Na2MnSiO4(CO3) (space group P21/m) by r²SCAN+U => total spin moment 0.00 μB per formula unit
MgMnNiO₁₂Ti₄Zn (space group P1) by r²SCAN+U => total spin moment 0.00 μB per formula unit
δ-LiV2O5 (space group Cmcm) by HSE06+D3 => total spin moment 1.00 μB per formula unit
NaPO3 (space group P-1) by r²SCAN0 => total spin moment 0.00 μB per formula unit
C₃Cr₅Mg₂ (space group R-3m) by r2SCAN meta-GGA (remark: the magnetic order is undecided) => total spin moment 1.97 μB per formula unit
Fe₅Li₉O₁₄ (space group P-1) by r²SCAN+U => total spin moment 0.00 μB per formula unit
Mn₂OTe (space group R-3m) by DFT (PBE) => total spin moment 0.00 μB per formula unit
Fe₂O (space group P-3m1) by LDA+U (remark: another spin order may be lower) => total spin moment 7.01 μB per formula unit